Calculated properties

1. rhombohedral HfMnZn<sub>17</sub> (space group R3m): r²SCAN ΔE<sub>f</sub> -0.06 eV atom⁻¹
2. rhombohedral BiO<sub>3</sub>Y (space group R-3): r²SCAN effective mass of conduction electrons within the a–b plane 1.4 m₀, effective electron mass in the c direction 0.37 m₀